Computed values

We ran r²SCAN+rVV10 on SnGeS2 in P63mc and found that its magnetic moment per atom is 0.00 μB/atom.
We ran r²SCAN+rVV10 on NaBa3Ir4 in P63/mmc and found that its ρ is 8.80 g/cm^3, its atomization energy per atom is 4.84 eV/atom and its D(EF) is 0.32 per eV per atom.
When Ba2CaB6O12 in R-3, No. 148 is calculated with G0W0 with the Bethe-Salpeter equation (from r²SCAN), the lowest direct excitonic transition energy from G₀W₀ and the Bethe–Salpeter equation is 7.45 eV and the calculated excitonic binding energy entering the optical bandgap is 1.06 eV.
When rock-salt tantalum(IV) carbide in Fm-3m, No. 225 (+0.8% biaxial strain in the (001) plane) is calculated with MACE-MPA-0 (machine-learned potential), the lowest zone-centre optic mode frequency (negative when imaginary) is 419.0 cm-1.